DFT results

* cubic double perovskite Sr$_{2}$ScTaO$_{6}$: r2SCAN meta-GGA energy separation between the two highest valence bands 0.00 eV
* monoclinic KZrS$_{2}$F (space group P2$_{1}$/m, monoclinic): r2SCAN meta-GGA E_above_hull 0.0 meV per atom, cohesive energy (E$_{coh}$) 5.05 eV atom⁻¹, calculated density 3.05 g/cc
* hexagonal Hf$_{3}$Ti$_{3}$CoSb$_{2}$ (space group P-62m, hexagonal): HSE06 hybrid DFT theoretical band gap 0.00 eV
* tetragonal LaYTi (space group P4/nmm, tetragonal): r2SCAN meta-GGA stiffness matrix element C$_{11}$ 82.3 GPa, stiffness matrix element C$_{12}$ 23.4 GPa, stiffness matrix element C$_{13}$ 26.8 GPa, stiffness matrix element C$_{33}$ 58.5 GPa, stiffness matrix element C$_{44}$ 29.9 GPa, stiffness matrix element C$_{66}$ 27.9 GPa
* triclinic MoOCl$_{4}$ (space group P-1, triclinic): r2SCAN+rVV10 shifted to the HSE06 gap theoretical E$_{onset}$ − E$_{g}$ 0.05 eV, direct absorption edge (α = 10 μm⁻¹) 2.52 eV, optical absorption coefficient for vertical transitions at a wavelength of 589 nm 0.00 per μm, ideal solar cell efficiency for a 0.5 μm thick absorber with direct absorption only 14.2 %
* monoclinic K$_{2}$SrZrTe$_{4}$ (space group P2/m, monoclinic): r2SCAN + SOC r2SCAN+SOC band gap 0.32 eV
* orthorhombic Au$_{4}$Sb (space group Imma, orthorhombic): r2SCAN meta-GGA C$_{abs}$/V of a small sphere in water (400–700 nm) 14 μm²/μm³, C$_{abs}$/V of a small sphere in water (700–1350 nm) 3.8 μm²/μm³
* orthorhombic BaMgTe$_{2}$O$_{7}$ (space group Ama2, orthorhombic), $\mathrm{N_{O}}$ defect, at (0.25, 0.49, 0.96) on the 4b Wyckoff position: r2SCAN with HSE06 band edges acceptor ionization energy (-1/0) 2.18 eV, (-1/0) defect level below the bottom of the conduction band 1.63 eV
* triclinic TaW (space group P-1, triclinic), $\mathrm{Mo_{Ta}}$ defect (site 3 of 4), substitution level 1/16: r2SCAN+SOC electronic density of states near the Fermi level (within about 0.4 eV) 0.654 states/eV per atom
* orthorhombic Ba$_{3}$Al$_{2}$As$_{4}$ (space group Pnma, orthorhombic): r2SCAN+rVV10 average on-site harmonic force constant for barium 60 N/m, average on-site harmonic force constant for aluminum 130 N/m, average on-site harmonic force constant for arsenic 105 N/m
* rhombohedral Ge$_{2}$SSe (space group R3m, rhombohedral): DFT-LDA (remark: without LO-TO splitting) top zone-centre optical mode 272 cm⁻¹
* tetragonal InSb$_{2}$Te (space group P4/mmm, tetragonal): r2SCAN+rVV10 DOS at E$_{F}$ with SOC 0.49 per eV per atom
* orthorhombic LiCeSn$_{2}$ (space group Cmcm, orthorhombic): r2SCAN meta-GGA ρλ product along the least favorable axis 132 ×10⁻¹⁶ Ω m²
* anhydrite (CaSO$_{4}$) (space group Cmcm, orthorhombic), $\mathrm{Cu_{i}}$ defect: r2SCAN with HSE06 band edges (remark: further charges may be stable) (+1/+2) defect level above the top of the valence band 1.53 eV, (+1/+2) defect level below the bottom of the conduction band 6.56 eV, (-1/+1) defect level above the top of the valence band 5.48 eV, (-1/+1) defect level below the bottom of the conduction band 2.61 eV
* BePtSe3 (space group P3m1): r2SCAN+rVV10 (remark: the magnetic order is undecided) magnetic moment per atom 0.02 Bohr magnetons per atom
* rhombohedral La$_{2}$Zn$_{12}$Al$_{5}$ (space group R-3m, rhombohedral): r2SCAN meta-GGA enthalpy of formation -0.27 eV atom⁻¹
* monoclinic Zr$_{5}$TiN$_{6}$ (space group C2/m, monoclinic): r2SCAN meta-GGA (remark: metallic, and in good metals electrons carry most of the heat) carrier thermal conductivity at room temperature according to the Wiedemann–Franz law 37 W/(m K), ratio of bulk to shear moduli (K/G) 1.68, longitudinal speed of sound 8.22 km s⁻¹, shear-wave speed c$_{s}$ 4.73 km s⁻¹, average speed of sound 5.25 km s⁻¹, characteristic Debye temperature Θ 689 K, κ$_{min}$ 1.9 W/(m K)
* trigonal Sr$_{3}$Ta$_{2}$MoO$_{9}$ (space group P-3m1, trigonal): r2SCAN+U plasma energy 2.56 eV, root-mean-square Fermi velocity 5.23 ×10⁵ m/s, product of resistivity and mean free path 41.3 ×10⁻¹⁶ Ω m², plasma frequency along the direction where it is lowest 2.28 eV, largest principal plasma frequency 2.68 eV, resistivity–mean free path product along the best axis 38.6 ×10⁻¹⁶ Ω m²
* La4SbNSe2 (space group Cmcm): r2SCAN+rVV10 Bader volume averaged over La sites 24.2 Å^3, Bader volume averaged over Sb sites 48.5 Å^3, Bader volume averaged over N sites 16.6 Å^3, Bader volume averaged over Se sites 33.6 Å^3
* orthorhombic WAl$_{6}$ (space group Cmcm, orthorhombic): r2SCAN meta-GGA lightness (L*) 79, colour parameter a* 1, yellowness (b*) -2, CIELAB chroma 2
* trigonal Li$_{2}$ZrN$_{2}$ (space group P-3m1, trigonal): HSE06 hybrid DFT theoretical band gap 2.77 eV
* rhombohedral Li$_{4}$OsH$_{6}$ (space group R-3c, rhombohedral): r2SCAN meta-GGA energy separation between the two highest valence bands 0.00 eV
* Bi(AsF6)F2 (space group P21/m): r2SCAN+rVV10 electron occupation of the 4p subshell per arsenic atom 0.9, mean energy of the filled arsenic 4p states measured from the valence band edge -5.62 eV, electron occupation of the 2p subshell per fluorine atom 5.5, mean energy of the filled fluorine 2p states measured from the valence band edge -2.56 eV
* tetragonal ZnV$_{2}$O$_{4}$ (space group I4$_{1}$/a, tetragonal), evaluated at temperature T = 600 K: r2SCAN+U lattice thermal conductivity along the a axis 11 W/(m K), κ$_{L}$,b 11 W/(m K), lattice thermal conductivity κ$_{l}$ in the c direction 12 W/(m K)